{"compound": "CaCl2", "space_group": "Pbcn", "method": "r2SCAN+rVV10, at 0 K, by one route", "spontaneous polarization [μC/cm2]": 0.0}
{"compound": "Sn₂SiF₈", "space_group": "#5", "method": "rev-vdW-DF2, at 0 K, by one route", "spontaneous polarization [μC/cm2]": 28.0}
{"compound": "H₅O₂F", "space_group": "#5", "method": "r2SCAN+rVV10, at 0 K, by one route", "spontaneous polarization [μC/cm2]": 33.8}
{"compound": "LuAgZnS₃", "space_group": "#160", "method": "r2SCAN, at 0 K, by one route", "spontaneous polarization [μC/cm2]": 5.1}
{"compound": "WOSBr", "space_group": "#5", "method": "r2SCAN+rVV10, at 0 K, by one route", "spontaneous polarization [μC/cm2]": 23.6}
{"compound": "ordered CaSn₀.₅Ge₁.₅Te₃", "space_group": "#6", "method": "rev-vdW-DF2, at 0 K, by one route", "spontaneous polarization [μC/cm2]": 33.3}
{"compound": "AlSnF₅", "space_group": "#75", "method": "r2SCAN, at 0 K, by one route", "spontaneous polarization [μC/cm2]": 45.1}
{"compound": "H₂SO₄", "space_group": "#15", "method": "r2SCAN+D4, at 0 K, by one route", "spontaneous polarization [μC/cm2]": 0.0}
{"compound": "NbS₂BrCl", "space_group": "#2", "method": "r2SCAN+rVV10, at 0 K, by one route", "spontaneous polarization [μC/cm2]": 0.0}
{"compound": "Cu₂InCrS₄", "space_group": "#8", "method": "r2SCAN, at 0 K, by one route", "spontaneous polarization [μC/cm2]": 31.5}